CoAg2Ni6Cu6 (Fmm2) / DFT-r2SCAN / average distance from Ag to its 12 nearest neighbors: 2.648 Å